compound  symmetry  theory  cell volume V [Å³]  number of atoms in the cell
Co₄LuYGe₄  #65  GGA-PBEsol  300.7  20